Calculations on the Mo-Pd-Pt compound MoPd$_3$Pt$_4$ (I4/mmm, No. 139) with r²SCAN yield a perceptual lightness L* of 86, an a* coordinate in CIELAB color space of 2, a CIE b* of 1 and a CIELAB chroma of 3.

Calculations on La4Ga3 (R-3m) with r²SCAN yield a perceptual lightness L* of 80, an a* coordinate in CIELAB color space of 2, a CIE b* of -3 and a CIELAB chroma of 4.

With r2SCAN+rVV10, we obtain for La2Ga2Te (R-3m) a perceptual lightness L* of 73, an a* coordinate in CIELAB color space of 4, a CIE b* of 8 and a CIELAB chroma of 9.

Calculations on the Pr-Zn compound Pr$_2$Zn$_{17}$ (R-3m, No. 166) with r²SCAN yield a perceptual lightness L* of 82, an a* coordinate in CIELAB color space of 1, a CIE b* of -6 and a CIELAB chroma of 6.

Calculations on Ca2IrZnN (P4/mmm) with r²SCAN yield a perceptual lightness L* of 76, an a* coordinate in CIELAB color space of 0.00, a CIE b* of 0.00 and a CIELAB chroma of 1.

With r²SCAN, we obtain for the Nb-Cu compound Nb$_5$Cu (P4/mmm, No. 123) a perceptual lightness L* of 82, an a* coordinate in CIELAB color space of 1, a CIE b* of 3 and a CIELAB chroma of 3.

Calculations on the Ti-V-Mo compound Ti$_2$V$_2$Mo$_3$ (R-3m, No. 166) with r²SCAN yield a perceptual lightness L* of 80, an a* coordinate in CIELAB color space of 1, a CIE b* of 1 and a CIELAB chroma of 1.

With r²SCAN, we obtain for the Ba-Au-Ga compound BaAuGa (P2$_1$3, No. 198) a perceptual lightness L* of 75, an a* coordinate in CIELAB color space of 1, a CIE b* of -2 and a CIELAB chroma of 2.